Computed values

Calculations on orthorhombic Mg₂PdO₄ (Imma) with r²SCAN with spin–orbit coupling (remark: The undoped crystal's own electrons and holes change the coefficient by 10 μV/K or more up to 10¹⁹ per cm³ at 900 K, and the second set's often at heavier doping and lower temperature too. Those values hang on the gap, and on giving electrons and holes the same relaxation time. r2SCAN usually makes a gap too narrow. HSE06 gives these bands a gap of 2.47 eV) yield a thermoelectric power of the undoped crystal at 600 K with density-of-states scattering of -503 μV K⁻¹ and a thermoelectric power of the undoped crystal at 900 K with density-of-states scattering of -324 μV K⁻¹.
With r²SCAN with spin–orbit coupling, we obtain for tetragonal Ba₂Sr₂As₂O (I4/mmm) (remark: The undoped crystal's own electrons and holes change the coefficient by 10 μV/K or more up to 10¹⁸ per cm³ at 900 K, and the second set's often at heavier doping and lower temperature too. Those values hang on the gap, and on giving electrons and holes the same relaxation time. r2SCAN usually makes a gap too narrow. HSE06 gives these bands a gap of 1.07 eV) a thermoelectric power of the undoped crystal at 600 K with density-of-states scattering of -345 μV K⁻¹ and a thermoelectric power of the undoped crystal at 900 K with density-of-states scattering of -316 μV K⁻¹.
With r²SCAN with spin–orbit coupling, we obtain for GaGeS (R-3m) (remark: The undoped crystal's own electrons and holes change the coefficient by 10 μV/K or more up to 10¹⁸ per cm³ at 600 K and up to 10¹⁹ at 900 K, and the second set's often at heavier doping and lower temperature too. Those values, of which some even have their sign reversed, hang on the gap, and on giving electrons and holes the same relaxation time. r2SCAN usually makes a gap too narrow. HSE06 gives these bands a gap of 0.67 eV) a thermoelectric power of the undoped crystal at room temperature with density-of-states scattering of -485 μV K⁻¹, a thermoelectric power of the undoped crystal at 600 K with density-of-states scattering of -263 μV K⁻¹ and a thermoelectric power of the undoped crystal at 900 K with density-of-states scattering of -184 μV K⁻¹.
With r²SCAN with spin–orbit coupling, we obtain for YBiSe3 (P21/m) (remark: The undoped crystal's own electrons and holes change the coefficient by 10 μV/K or more up to 10¹⁸ per cm³ at 900 K, and the second set's often at heavier doping and lower temperature too. Those values hang on the gap, and on giving electrons and holes the same relaxation time. r2SCAN usually makes a gap too narrow. HSE06 gives these bands a gap of 1.04 eV) a thermoelectric power of the undoped crystal at 600 K with density-of-states scattering of -270 μV K⁻¹ and a thermoelectric power of the undoped crystal at 900 K with density-of-states scattering of -198 μV K⁻¹.
Calculations on trigonal Ba₃SrBi₂O₉ (P-3m1) with r²SCAN with spin–orbit coupling (remark: The undoped crystal's own electrons and holes change the coefficient by 10 μV/K or more up to 10¹⁸ per cm³ at 600 K and up to 10²⁰ at 900 K, and the second set's often at heavier doping and lower temperature too. Those values, of which some even have their sign reversed, hang on the gap, and on giving electrons and holes the same relaxation time. r2SCAN usually makes a gap too narrow) yield a thermoelectric power of the undoped crystal at 600 K with density-of-states scattering of -500 μV K⁻¹ and a thermoelectric power of the undoped crystal at 900 K with density-of-states scattering of -316 μV K⁻¹.
With HSE06 with spin–orbit coupling, we obtain for ZrTi2N4 (Cmcm) a thermoelectric power of the undoped crystal at room temperature with density-of-states scattering of -32 μV K⁻¹, a thermoelectric power of the undoped crystal at 600 K with density-of-states scattering of -49 μV K⁻¹ and a thermoelectric power of the undoped crystal at 900 K with density-of-states scattering of -54 μV K⁻¹.
Calculations on orthorhombic Ba₃MgGe₂ (Ibam) with r²SCAN with spin–orbit coupling (remark: The undoped crystal's own electrons and holes change the coefficient by 10 μV/K or more up to 10¹⁹ per cm³ at 600 K and up to 10²⁰ at 900 K, and the second set's often at heavier doping and lower temperature too. Those values, of which some even have their sign reversed, hang on the gap, and on giving electrons and holes the same relaxation time. r2SCAN usually makes a gap too narrow. HSE06 gives these bands a gap of 0.46 eV) yield a thermoelectric power of the undoped crystal at room temperature with density-of-states scattering of -396 μV K⁻¹, a thermoelectric power of the undoped crystal at 600 K with density-of-states scattering of -246 μV K⁻¹ and a thermoelectric power of the undoped crystal at 900 K with density-of-states scattering of -171 μV K⁻¹.
Calculations on ZnGaAlTe3Se (P1) with HSE06 with spin–orbit coupling yield a thermoelectric power of the undoped crystal at 900 K with density-of-states scattering of -441 μV K⁻¹.
Calculations on Ba3In2O5Te (P4/mmm) with r²SCAN with spin–orbit coupling (remark: The undoped crystal's own electrons and holes change the coefficient by 10 μV/K or more up to 10¹⁹ per cm³ at 300 K, up to 10²⁰ at 600 K and up to 10²⁰ at 900 K, and the second set's often at heavier doping and lower temperature too. Those values, of which some even have their sign reversed, hang on the gap, and on giving electrons and holes the same relaxation time. r2SCAN usually makes a gap too narrow. HSE06 gives these bands a gap of 0.42 eV) yield a thermoelectric power of the undoped crystal at room temperature with density-of-states scattering of -118 μV K⁻¹, a thermoelectric power of the undoped crystal at 600 K with density-of-states scattering of -110 μV K⁻¹ and a thermoelectric power of the undoped crystal at 900 K with density-of-states scattering of -105 μV K⁻¹.
With r²SCAN with spin–orbit coupling, we obtain for half-Heusler ZrRhBi (remark: The undoped crystal's own electrons and holes change the coefficient by 10 μV/K or more up to 10¹⁸ per cm³ at 900 K, and the second set's often at heavier doping and lower temperature too. Those values hang on the gap, and on giving electrons and holes the same relaxation time. HSE06 gives these bands a gap of 1.25 eV) a thermoelectric power of the undoped crystal at 600 K with density-of-states scattering of 774 μV K⁻¹ and a thermoelectric power of the undoped crystal at 900 K with density-of-states scattering of 490 μV K⁻¹.
With HSE06 with spin–orbit coupling, we obtain for AuSb2S2 (P21/m) a thermoelectric power of the undoped crystal at room temperature with density-of-states scattering of 8 μV K⁻¹, a thermoelectric power of the undoped crystal at 600 K with density-of-states scattering of 8 μV K⁻¹ and a thermoelectric power of the undoped crystal at 900 K with density-of-states scattering of 5 μV K⁻¹.
Calculations on cubic PrRh₃C (Pm-3m) with r²SCAN with spin–orbit coupling (remark: The undoped crystal's own electrons and holes change the coefficient by 10 μV/K or more up to 10²¹ per cm³ at 300 K, up to 10²¹ at 600 K and up to 10²¹ at 900 K, and the second set's often at heavier doping and lower temperature too. Those values, of which some even have their sign reversed, hang on the overlap, and on giving electrons and holes the same relaxation time. r2SCAN can close a real gap. In the DFT code and without spin-orbit coupling, HSE06 gives these bands no gap) yield a thermoelectric power of the undoped crystal at room temperature with density-of-states scattering of 8 μV K⁻¹, a thermoelectric power of the undoped crystal at 600 K with density-of-states scattering of 22 μV K⁻¹ and a thermoelectric power of the undoped crystal at 900 K with density-of-states scattering of 31 μV K⁻¹.
Calculations on PtSnS (Pca21) with HSE06 with spin–orbit coupling yield a thermoelectric power of the undoped crystal at 600 K with density-of-states scattering of -724 μV K⁻¹ and a thermoelectric power of the undoped crystal at 900 K with density-of-states scattering of -462 μV K⁻¹.
With HSE06 with spin–orbit coupling, we obtain for Mg2Ge2As3P (C2) a thermoelectric power of the undoped crystal at 900 K with density-of-states scattering of -474 μV K⁻¹.
Calculations on Sr5Mo2N7 (P-1) with r²SCAN with spin–orbit coupling (remark: The undoped crystal's own electrons and holes change the coefficient by 10 μV/K or more up to 10¹⁸ per cm³ at 900 K, and the second set's often at heavier doping and lower temperature too. Those values hang on the gap, and on giving electrons and holes the same relaxation time. r2SCAN usually makes a gap too narrow. HSE06 gives these bands a gap of 2.09 eV; The holes are so heavy that they may hop rather than move in bands, which the calculation assumes) yield a thermoelectric power of the undoped crystal at 900 K with density-of-states scattering of -779 μV K⁻¹.
Calculations on hexagonal diamond Si (P63/mmc) with HSE06 with spin–orbit coupling yield a thermoelectric power of the undoped crystal at 600 K with density-of-states scattering of 193 μV K⁻¹ and a thermoelectric power of the undoped crystal at 900 K with density-of-states scattering of 148 μV K⁻¹.
With HSE06 with spin–orbit coupling, we obtain for half-Heusler YPdSb (F-43m) a thermoelectric power of the undoped crystal at room temperature with density-of-states scattering of 551 μV K⁻¹, a thermoelectric power of the undoped crystal at 600 K with density-of-states scattering of 284 μV K⁻¹ and a thermoelectric power of the undoped crystal at 900 K with density-of-states scattering of 197 μV K⁻¹.
With HSE06 with spin–orbit coupling, we obtain for triclinic AuN₂Te (P-1) a thermoelectric power of the undoped crystal at 600 K with density-of-states scattering of 484 μV K⁻¹ and a thermoelectric power of the undoped crystal at 900 K with density-of-states scattering of 324 μV K⁻¹.
Calculations on orthorhombic Ag₂SnSiS₄ (Pmn2₁) with r²SCAN with spin–orbit coupling yield a thermoelectric power of the undoped crystal at 900 K with density-of-states scattering of -264 μV K⁻¹.
Calculations on Sn2As2Te5 (P-3m1) with r²SCAN with spin–orbit coupling (remark: The undoped crystal's own electrons and holes change the coefficient by 10 μV/K or more up to 10¹⁹ per cm³ at 300 K, up to 10²⁰ at 600 K and up to 10²⁰ at 900 K, and the second set's often at heavier doping and lower temperature too. Those values hang on the gap, and on giving electrons and holes the same relaxation time. r2SCAN usually makes a gap too narrow) yield a thermoelectric power of the undoped crystal at 600 K with density-of-states scattering of 35 μV K⁻¹ and a thermoelectric power of the undoped crystal at 900 K with density-of-states scattering of 26 μV K⁻¹.
Calculations on rhombohedral AlSiTe (R-3m) with HSE06 with spin–orbit coupling yield a thermoelectric power of the undoped crystal at 900 K with density-of-states scattering of 706 μV K⁻¹.
Calculations on cubic MgCd₃Se₄ (P-43m) with r²SCAN with spin–orbit coupling yield a thermoelectric power of the undoped crystal at 900 K with density-of-states scattering of -820 μV K⁻¹.
With r²SCAN with spin–orbit coupling, we obtain for monoclinic FeRuTe₄ (P2/m) (remark: The undoped crystal's own electrons and holes change the coefficient by 10 μV/K or more up to 10¹⁹ per cm³ at 600 K and up to 10²⁰ at 900 K, and the second set's often at heavier doping and lower temperature too. Those values hang on the gap, and on giving electrons and holes the same relaxation time. r2SCAN usually makes a gap too narrow) a thermoelectric power of the undoped crystal at room temperature with density-of-states scattering of 610 μV K⁻¹, a thermoelectric power of the undoped crystal at 600 K with density-of-states scattering of 325 μV K⁻¹ and a thermoelectric power of the undoped crystal at 900 K with density-of-states scattering of 214 μV K⁻¹.
Calculations on Ge2SeS (P21/m) with HSE06 with spin–orbit coupling yield a thermoelectric power of the undoped crystal at 900 K with density-of-states scattering of -304 μV K⁻¹.
With r²SCAN with spin–orbit coupling, we obtain for rock-salt TbSb (remark: The undoped crystal's own electrons and holes change the coefficient by 10 μV/K or more up to 10²¹ per cm³ at 300 K, up to 10²¹ at 600 K and up to 10²¹ at 900 K, and the second set's often at heavier doping and lower temperature too. Those values, of which some even have their sign reversed, hang on the overlap, and on giving electrons and holes the same relaxation time. r2SCAN can close a real gap. In the DFT code and without spin-orbit coupling, HSE06 gives these bands no gap) a thermoelectric power of the undoped crystal at room temperature with density-of-states scattering of -4 μV K⁻¹, a thermoelectric power of the undoped crystal at 600 K with density-of-states scattering of -6 μV K⁻¹ and a thermoelectric power of the undoped crystal at 900 K with density-of-states scattering of -8 μV K⁻¹.
Calculations on SiTe (Cmc21) with r²SCAN with spin–orbit coupling (remark: The undoped crystal's own electrons and holes change the coefficient by 10 μV/K or more up to 10¹⁸ per cm³ at 600 K and up to 10¹⁹ at 900 K, and the second set's often at heavier doping and lower temperature too. Those values, of which some even have their sign reversed, hang on the gap, and on giving electrons and holes the same relaxation time. r2SCAN usually makes a gap too narrow. HSE06 gives these bands a gap of 0.91 eV) yield a thermoelectric power of the undoped crystal at room temperature with density-of-states scattering of -840 μV K⁻¹, a thermoelectric power of the undoped crystal at 600 K with density-of-states scattering of -502 μV K⁻¹ and a thermoelectric power of the undoped crystal at 900 K with density-of-states scattering of -352 μV K⁻¹.
Calculations on tetragonal AgCu₂NbSe₄ (P-42m) with HSE06 with spin–orbit coupling yield a thermoelectric power of the undoped crystal at 900 K with density-of-states scattering of 190 μV K⁻¹.
Calculations on orthorhombic Ba₂MgAsP (Cmc2₁) with HSE06 with spin–orbit coupling yield a thermoelectric power of the undoped crystal at 900 K with density-of-states scattering of -538 μV K⁻¹.
With r²SCAN with spin–orbit coupling, we obtain for LaMg3As3 (P63/mmc) (remark: The undoped crystal's own electrons and holes change the coefficient by 10 μV/K or more up to 10¹⁸ per cm³ at 900 K, and the second set's often at heavier doping and lower temperature too. Those values hang on the gap, and on giving electrons and holes the same relaxation time. r2SCAN usually makes a gap too narrow. HSE06 gives these bands a gap of 1.20 eV) a thermoelectric power of the undoped crystal at 600 K with density-of-states scattering of -446 μV K⁻¹ and a thermoelectric power of the undoped crystal at 900 K with density-of-states scattering of -402 μV K⁻¹.
Calculations on orthorhombic BaAl₂Si₂ (Pnma) with r²SCAN with spin–orbit coupling (remark: The undoped crystal's own electrons and holes change the coefficient by 10 μV/K or more up to 10²⁰ per cm³ at 300 K, up to 10²⁰ at 600 K and up to 10²¹ at 900 K, and the second set's often at heavier doping and lower temperature too. Those values, of which some even have their sign reversed, hang on the overlap, and on giving electrons and holes the same relaxation time. r2SCAN can close a real gap. HSE06 gives these bands no gap) yield a thermoelectric power of the undoped crystal at room temperature with density-of-states scattering of -8 μV K⁻¹, a thermoelectric power of the undoped crystal at 600 K with density-of-states scattering of -32 μV K⁻¹ and a thermoelectric power of the undoped crystal at 900 K with density-of-states scattering of -44 μV K⁻¹.
With r²SCAN with spin–orbit coupling, we obtain for pyrite-type NiAs₂ (Pa-3) (remark: The undoped crystal's own electrons and holes change the coefficient by 10 μV/K or more up to 10²¹ per cm³ at 300 K, up to 10²¹ at 600 K and up to 10²¹ at 900 K, and the second set's often at heavier doping and lower temperature too. Those values hang on the overlap, and on giving electrons and holes the same relaxation time. r2SCAN can close a real gap. HSE06 gives these bands no gap) a thermoelectric power of the undoped crystal at room temperature with density-of-states scattering of 11 μV K⁻¹, a thermoelectric power of the undoped crystal at 600 K with density-of-states scattering of 19 μV K⁻¹ and a thermoelectric power of the undoped crystal at 900 K with density-of-states scattering of 24 μV K⁻¹.
With HSE06 with spin–orbit coupling, we obtain for tetragonal Ga₂GeTe (I-42d) a thermoelectric power of the undoped crystal at 600 K with density-of-states scattering of -800 μV K⁻¹ and a thermoelectric power of the undoped crystal at 900 K with density-of-states scattering of -503 μV K⁻¹.